{"formula": "D023 MnPd3", "sg": "I4/mmm", "case": "(114) surface", "xc": "r2SCAN", "work function φ [eV]": 4.8}